Simulation summary

## In4AlAs2Sb3 (space group R3m)
PET-OMAD-S+D3(BJ) (machine-learned potential) results
unit-cell volume (hexagonal axes): 893.7 Å³
number of formula units Z: 3

## Ni$_{3}$Cu$_{2}$ (space group #139)
SevenNet-l3i5 (machine-learned potential) results
volume of the conventional unit cell (Z = 2): 111.1 Å³

## In4SbP3 (space group P-43m)
PBE results
cell volume V: 230.2 Å³
number of atoms in the cell: 8

## Sn (space group #148)
PBE results
conventional cell volume (hexagonal axes, 24 atoms): 771.8 Å³

## MgGa$_{5}$O$_{8}$ (space group #216)
SevenNet-0 (machine-learned potential) results
unit-cell volume (56 atoms): 615.8 Å³

## WRu$_{6}$Al$_{5}$ (space group #65)
PBEsol results
volume of the unit cell (Z = 2): 322.3 Å³
volume per atom: 13.43 Å³

## O3-NaRhO2 (space group R-3m)
r2SCAN results
unit-cell volume (hexagonal axes, Z = 3): 128.8 Å³

## ZrICl$_{2}$ (space group #38)
r²SCAN+rVV10 results
volume of the conventional unit cell: 504.8 Å³
number of formula units Z: 4

## YScAlN$_{3}$ (space group #156)
optB88-vdW results
volume of the conventional unit cell: 69.25 Å³
number of formula units Z: 1

## MgV$_{5}$O$_{12}$ (space group #1)
HSE06 results
unit cell volume: 242.3 Å³
number of formula units Z: 1

## PbSnPAs (space group #160)
revPBE+D3(BJ) results
unit cell volume (hexagonal axes, Z = 3): 386.5 Å³

## Ba$_{5}$SrAg$_{3}$ (space group #12)
r2SCAN results
unit-cell volume: 1674 Å³
number of formula units Z: 4
volume per atom: 46.49 Å³

## Ca$_{2}$SrHf$_{2}$O$_{7}$ (space group #139)
BEEF-vdW results
volume of the unit cell: 346.4 Å³
number of formula units Z: 2

## PbZn$_{3}$Te$_{4}$ (space group #215)
MACE-MPA-0 (machine-learned potential) results
unit cell volume: 276.4 Å³
number of atoms in the cell: 8
volume per atom: 34.55 Å³

## Ba$_{5}$(BO$_{3}$)$_{3}$F (space group #62)
PBE0 results
unit cell volume (72 atoms): 1175 Å³
volume per atom: 16.32 Å³

## CdSe (space group C2)
MACE-MPA-0 (machine-learned potential) results
volume of the conventional unit cell (Z = 6): 318.9 Å³

## Cu$_{2}$ClBr (space group #38)
PET-OMat-S (machine-learned potential) results
cell volume: 146.0 Å³
number of formula units Z: 2

## PbGe (space group #216)
PET-OMat-S (machine-learned potential) results
conventional cell volume (8 atoms): 268.3 Å³

## Ge$_{2}$Ga$_{2}$Se$_{5}$ (space group #164)
LDA results
cell volume V (Z = 1): 186.9 Å³

## LiCrTe$_{2}$ (space group #164)
PBE results
conventional cell volume: 93.32 Å³
number of formula units Z: 1
volume per atom: 23.33 Å³

## CaCuAs (space group #129)
r2SCAN results
cell volume V (Z = 2): 116.8 Å³

## Co (space group #213)
PBEsol results
volume of the conventional unit cell (20 atoms): 212.0 Å³
volume per atom: 10.60 Å³

## FeRh$_{6}$Al$_{3}$ (space group #11)
r2SCAN results
cell volume: 269.4 Å³
number of formula units Z: 2

## SiTe (space group P63mc)
LDA results
cell volume: 116.5 Å³
number of atoms in the cell: 4

## TlKHgTe (space group F-43m)
AM05 results
unit-cell volume (Z = 4): 510.8 Å³
volume per atom: 31.93 Å³

## Li3ScP2 (space group P-3m1)
r2SCAN results
cell volume: 87.96 Å³
number of atoms in the cell: 6
volume per atom: 14.66 Å³

## Ni$_{4}$Pb$_{3}$Sn (space group #59)
r2SCAN results
unit cell volume: 292.0 Å³
number of formula units Z: 2

## La$_{3}$ScO$_{4}$Cl$_{4}$ (space group #107)
PBE results
unit cell volume (24 atoms): 458.8 Å³

## CaHfNP (space group R3m)
PBE results
volume of the conventional unit cell (hexagonal axes, Z = 3): 199.7 Å³

## ZrSe2 (space group P63mc)
r²SCAN+rVV10 results
volume of the conventional unit cell (6 atoms): 156.5 Å³

## A15 V$_{3}$As
BEEF-vdW results
unit-cell volume: 105.9 Å³
number of atoms in the cell: 8

## Zn$_{4}$Ag$_{3}$ (space group #139)
r2SCAN results
volume of the conventional unit cell: 214.6 Å³
number of atoms in the cell: 14